rhombohedral Sc4RhPd2Au (R-3m, #166), neutral Pd antisite on the Au site, calculated in a cell of 32 atoms by HSE06 => density of states within about 0.4 eV of the Fermi level 0.484 states/eV per atom
rhombohedral La3Ir8In (R3m, #160) by PBEsol => density of states within about 0.4 eV of the Fermi level 0.946 states/eV per atom
orthorhombic PdCo2PtGe2 (Amm2, #38) by PBEsol => density of states within about 0.4 eV of the Fermi level 0.770 states/eV per atom, largest spin moment on one atom 1.230 μB
orthorhombic InGa3Sb2As2 (Pmm2, #25) by PBEsol => density of states within about 0.4 eV of the Fermi level 0.054 states/eV per atom, shear modulus (Hill average) 31.46 GPa, Young's modulus (Hill average) 79.44 GPa, highest zone-centre vibration of the computed cell 239.9 cm⁻¹, energy of mixing from InGa3As4 and InGa3Sb4 in the Pmm2 structure 26.02 meV/atom, Poisson's ratio (Hill average) 0.263
orthorhombic Sc3AlO (Pmmm, #47) by r2SCAN => density of states within about 0.4 eV of the Fermi level 0.541 states/eV per atom, shear modulus (Hill average) 47.96 GPa, Young's modulus (Hill average) 123.6 GPa, Poisson's ratio (Hill average) 0.289, longitudinal speed of sound in a polycrystal 6.845 km/s, transverse speed of sound in a polycrystal 3.731 km/s
tetragonal NbWRu6Si4 (I4/mmm, #139) by HISS => density of states within about 0.4 eV of the Fermi level 0.322 states/eV per atom, highest zone-centre vibration of the computed cell 444.5 cm⁻¹
orthorhombic Ti3VMo4Pd4 (Amm2, #38) by HSE06 => density of states within about 0.4 eV of the Fermi level 0.474 states/eV per atom
tetragonal Ir5Ni (P4/mmm, #123) by HSE12s => density of states within about 0.4 eV of the Fermi level 0.671 states/eV per atom